Computed values

With Stillinger-Weber (force field), we obtain for R8 silicon (R-3) a volume of the unit cell (hexagonal axes, 24 atoms) of 431.9 Å³.